Calculated properties

crystal & space group & functional & nearest neighbours (Y–S) [Å] & nearest neighbours (La–S) [Å] & nearest neighbours (K–S) [Å] \\
\hline
K$_2$LaYS$_4$ & #10 & r2SCAN+rVV10 & 2.77 & 2.88 & 3.15 \\